Within r2SCAN+rVV10, silver aluminum selenide (AgAlSe<sub>2</sub>) (space group P-4m2) is found to have a G-modulus of 16.7 GPa, an elastic modulus (E) of 45.9 GPa, a Poisson ratio of 0.38, a crystallographic density D<sub>x</sub> of 5.01 g/cm³, a hydrostatic bulk modulus of 62.4 GPa and an elastic anisotropy index Aᵁ of 1.2. In the lab, AgAlSe2 (chalcopyrite, I-42d) shows a density of 5.07 g/cm³ (X-ray). Within r2SCAN + spin-orbit coupling, CuK<sub>2</sub>P (space group Cmcm) (remark: The undoped crystal's own electrons and holes change the coefficient by 10 μV/K or more up to 10¹⁸ per cm³ at 900 K, and the second set's often at heavier doping and lower temperature too. Those values hang on the gap, and on giving electrons and holes the same relaxation time. r2SCAN usually makes a gap too narrow. HSE06 gives these bands a gap of 1.88 eV) is found to have a n<sub>i</sub> at 900 K of 5.3e+16 per cm³. Within r²SCAN, Sn<sub>4</sub>Pd<sub>2</sub>Ce (space group Cmcm) is found to have a minimum palladium–tin bond distance d<sub>min</sub> of 2.72 Å and a minimum cerium–tin bond distance d<sub>min</sub> of 3.40 Å. Within r²SCAN, Nd2NiB10 (space group Pbam) is found to have an unscreened plasma energy of the conduction electrons of 3.15 eV, a lowest of the three principal unscreened plasma energies of 2.64 eV, an energy of the lowest-lying plasmon of 18.95 eV, a solar absorptivity of the opaque material of 54 %, a visible light transmission (VLT) through a 10 nm film of 35 % and a width of the hyperbolic region of 0.00 eV. Au<sub>2</sub>PtNi (space group P4mm) was studied in r²SCAN, where its ΔE<sub>f</sub> equals 0.00 eV atom⁻¹. Within r²SCAN, WCdN<sub>2</sub> (space group P6<sub>3</sub>mc) (remark: without LO-TO splitting) is found to have a highest-frequency Γ mode without LO–TO splitting of 741 1/cm. Ga<sub>4</sub>Sc<sub>3</sub>Ca (space group P4/mmm) was studied in r²SCAN, where its ω<sub>p</sub> equals 4.06 eV, its √⟨v_F²⟩ equals 5.41 ×10⁵ m/s, its ρλ equals 17.8 ×10⁻¹⁶ Ω m², its lowest plasma frequency ω<sub>p</sub> equals 4.03 eV, its Drude plasma energy (maximum over directions) equals 4.11 eV and its resistivity × MFP along the best axis equals 17.6 ×10⁻¹⁶ Ω m². Within r2SCAN+rVV10, ThBaAs<sub>2</sub> (space group R-3m) is found to have a mean energy of the filled arsenic 4s states measured from the valence band edge of -9.25 eV, an As 4p orbital occupancy per atom of 4.2 and a mean energy of the filled arsenic 4p states measured from the valence band edge of -1.30 eV.